| Formula | Symmetry | System | Theory | Remark | Result | lab value |
|---|---|---|---|---|---|---|
| GaZr2Sb3 | #115 | - | PBEsol | - | room-temperature resistivity 27.5 uOhm cm | - |
| GaBiLi4O6 | #5 | - | r2SCAN | - | bismuth electric field gradient (Vzz) 7.90 ×10²¹ V/m²; Bi-site field-gradient asymmetry parameter 0.75; Bi quadrupolar coupling constant CQ (absolute value) 80.6 MHz; highest-frequency Bi NQR line 12.8 MHz; gallium electric field gradient (Vzz) 0.64 ×10²¹ V/m²; Ga-site field-gradient asymmetry parameter 0.80 | - |
| Sn3ZnZr5 | #193 | - | r2SCAN | - | ρλ along the worst axis 41.8 ×10⁻¹⁶ Ω m² | - |
| PaRbCsO4 | #107 | - | r2SCAN | - | plasma frequency 1.10 eV; rms Fermi velocity ⟨v_F²⟩^(1/2) 2.06 ×10⁵ m/s; bulk resistivity × electron mean free path 90.4 ×10⁻¹⁶ Ω m²; plasma frequency along the direction where it is lowest 0.05 eV; maximum Drude plasma frequency 1.35 eV; ρλ product along the best axis 60.3 ×10⁻¹⁶ Ω m² | - |
| Pb6Sb2O13 | Imm2 | - | r2SCAN | - | distance to the convex hull 0.0 meV atom⁻¹; cohesive energy Ec 4.16 eV/atom; density 8.97 g/cc; spin-orbit-corrected formation energy per atom -1.262 eV/atom | - |
| CdBe4Te5 | P-4m2 | - | HSE06 | - | calculated Eg^dir 2.30 eV | - |
| InNi4Se8 | #216 | - | r2SCAN | - | average Bader volume per Ni atom 10.9 Å3; average Bader volume per In atom 21.0 Å3; average Bader volume per Se atom 26.5 Å3 | - |
| PuMn2RbCl8 | #155 | - | r2SCAN+U+rVV10 | - | distance to the convex hull 130 meV atom⁻¹; density 3.56 g/cc; spin-orbit-corrected formation energy per atom -1.879 eV/atom | - |
| orthorhombic InAgS2 | - | Sn incorporated on the In sublattice | HSE06 | - | (0/+) donor level above the valence band 1.58 eV; (0/+) donor level below the conduction band 0.02 eV; (−/0) acceptor level above the valence band 1.58 eV; (−/0) acceptor level below the conduction band 0.02 eV | - |
| As2SSe2 | #166 | - | rVV10 | - | calculated minimum direct band gap 0.254 eV | - |
| La9In4 | I4/m | - | r2SCAN | - | compression modulus 37 GPa | - |
| Eu(SeO3)Cl | Pnma | - | r2SCAN | - | electron effective mass me* along the c direction 45 m₀ | - |
| CoV5P6O24 | #1 | - | r2SCAN+U | - | bulk/shear modulus ratio 3.46; longitudinal elastic wave velocity (vl) 7.48 km/s; transverse sound velocity 3.42 km/s; mean sound velocity vm 3.85 km/s; θD 502 K; κL,min 1.5 W/mK | - |
| ScCs2F5 | #123 | - | r2SCAN shifted to the HSE06 gap | - | n(E ⊥ c) at 589 nm 1.47; refractive index at 589 nm for light polarized along c 1.45 | - |
| K2NiF4-type TiEu2O4 | - | - | r2SCAN | - | elongation of the equilibrium crystal shape 1; flatness of the crystal's equilibrium form 1.07; percentage of total facet area from the dominant form in the equilibrium morphology 30 %; average surface energy γ_avg of the Wulff particle 1.099 J/m^2; energy of formation of a 5 nm nanocrystal -3.243 eV/atom; particle sphericity from the Wulff construction 0.92 | - |
| SnTiO3 | #11 | vanadium incorporated on the Ti sublattice | r2SCAN+rVV10 with HSE06 band edges | further charges may be stable | luminescence band width at 300 K for capture of a hole by the defect with charge -1 0.62 eV | - |
| CdCuAgSiTe4 | #82 | temperature: 600, carriers: electrons, doping: 19 | r2SCAN | - | polar optical phonon scattering rate of electrons in the pure crystal at 600 K 32.0 per ps; thermoelectric power factor (PF) anisotropy ratio, best/worst axis, with electron doping optimised for the best axis (AMSET, T = 600 K) 1.7; deformation potential constant E1 for electrons 5.3 eV; electronic contribution to the dielectric constant as entered in AMSET 10.3; static dielectric constant εs (AMSET input) 12.6; effective energy of the polar optical phonons 18 meV | - |
| Ruddlesden-Popper Ba2ZrO4 | I4/mmm | +3% uniaxial strain along [001], other dimensions held | HSEsol | - | strong-absorption onset (α = 10 μm⁻¹) 5.496 eV; power reflection coefficient at 589 nm 11.18 %; RI at 589 nm 2.005; 589 nm extinction coefficient 0.000; RI at 193 nm 2.685; 193 nm extinction coefficient 0.861 | - |
| ScYN2 | #59 | (001)-plane biaxial strain: +0.75% | HSE06 | - | calculated minimum direct band gap 0.994 eV | - |
| Ag2CaSr2 | #127 | (1 0 0) surface plane, top layer a half-occupied layer of Ca, then Ag | r2SCAN | - | outward displacement of the outermost Ca atoms relative to the slab centre -0.04 Å | - |
| SnAu2Mg3 | #123 | - | r2SCAN | - | mean atoms-in-molecules (AIM) charge on Mg 1.59 e; mean atoms-in-molecules (AIM) charge on Au -1.81 e; mean atoms-in-molecules (AIM) charge on Sn -1.14 e | - |
| PdSrN | #131 | - | r2SCAN | - | strontium electric field gradient (Vzz) -3.78 ×10²¹ V/m²; Sr-site field-gradient asymmetry parameter 0.00; Sr quadrupolar coupling constant CQ (absolute value) 27.9 MHz; highest-frequency Sr NQR line 4.64 MHz; nitrogen electric field gradient (Vzz) -1.01 ×10²¹ V/m²; N-site field-gradient asymmetry parameter 0.16 | - |
| CsNa2Cl3·2H2O | #15 | - | r2SCAN | - | RMS atomic displacement (O, a axis, 298 K) 0.150 Å; √⟨u_b²⟩ of O at 298 K 0.163 Å; u_rms,∥c(O, 298 K) 0.172 Å; RMS atomic displacement (H, a axis, 298 K) 0.202 Å; √⟨u_b²⟩ of H at 298 K 0.203 Å; u_rms,∥c(H, 298 K) 0.218 Å | - |
| Bi2CaO4 | #12 | (2 0 -1) surface plane, top layer BiO, then O | r2SCAN | - | E_surf 0.41 J/m^2 | - |
| SrO2H2 | #62 | Sr interstitial | r2SCAN with HSE06 band edges | further charges may be stable | ZPL for capture of a valence-band hole (initial charge state +1) 4.93 eV; dFC (hole capture, initial charge state +1) 1.87 eV; photoluminescence peak energy for radiative recombination of a valence-band hole with the defect in charge state +1 3.05 eV; luminescence band width at 300 K for capture of a hole by the defect with charge +1 1.04 eV | - |
| YbPS4 | #142 | - | r2SCAN | - | distance to the convex hull 0.0 meV atom⁻¹; cohesive energy Ec 3.93 eV/atom; density 4.04 g/cc; spin-orbit-corrected formation energy per atom -1.067 eV/atom | - |
| Ag3VTe4 | P-43m | - | r2SCAN+rVV10 | - | shortest V–Te bond length 2.62 Å; shortest Ag–Te bond length 2.70 Å | - |
| gamma-InSe | #160 | - | vdW-DF-cx | - | a 4.018 Å; lattice parameter c 25.003 Å | a = 4.02, c = 25.05 Å (rhombohedral) |
| CuAu-type In0.5Ga0.5As | - | Si–Si defect pair (Si(In)–Si(In)), atomically ordered alloy | r2SCAN | - | pair binding energy for (Si(In)–Si(In))[2+] formed from Si(In)[+] + Si(In)[+] (> 0 is attractive) -0.29 eV | - |
| C22H28Cl6O2Sn2 | #2 | - | r2SCAN+rVV10 shifted to the HSE06 gap | - | long-wavelength limit of the optical refractive index n∞ 1.78; ε∞ 3.18; RI at 589 nm 1.83; static electronic birefringence 0.199; birefringence value (Δn) at λ = 589 nm 0.246; Abbe value 20 | - |
| 69Al2O3–31La2O3 glass (mol%) | - | - | r2SCAN+rVV10 | a learned potential made the glass; this method failed its lab check; its conductivities tend to be low | thermal conductivity (Allen-Feldman, 100 K) 0.410 W/mK; thermal conductivity (Allen-Feldman, 150 K) 0.595 W/mK; thermal conductivity (Allen-Feldman, 200 K) 0.732 W/mK; thermal conductivity (Allen-Feldman, 250 K) 0.832 W/mK; thermal conductivity (Allen-Feldman, 400 K) 0.997 W/mK; thermal conductivity (Allen-Feldman, 500 K) 1.05 W/mK | - |
| W5Nb | #65 | - | r2SCAN | - | ωp 6.9 eV; ⟨v_F²⟩^(1/2) 0.89 ×10⁶ m/s; total density of states at EF (spin up + spin down) 0.36 per eV per atom; total e–ph coupling constant 0.20; λtr 0.21; phonon energy ħω where cumulative λtr(ω) reaches λtr/2 21 meV | - |